DFT results

MS0 predicts that rhombohedral MgFeSn2O6 (R3, #146) (remark: another spin order may be lower) has a total magnetic moment of 4.04 μB per formula unit. GGA-PBE gives double perovskite Sr2MgTeO6 (I4/m, #87) a net magnetic moment of 0.00 μB/formula unit. HSEsol gives orthorhombic TlAgTe (Pnma, #62) a net magnetic moment per f.u. of 0.00 Bohr magnetons. PBEsol0 gives monoclinic CdMnTe2 (Cm, #8) a magnetic moment of 0.00 μB/formula unit. r²SCAN predicts that hexagonal Zr2TaInC2 (P6_3/mmc, #194) has a net magnetic moment of 0.00 μB per formula unit. r²SCAN gives B2 CuZn a net moment of 0.00 μB/formula unit. r²SCAN predicts that Co7InN2 (Fm-3m) has a magnetic moment of 10.29 μB per formula unit. r²SCAN predicts that hexagonal NbFeSb (P6_3mc, #186) has a total spin moment of 0.00 μB/formula unit.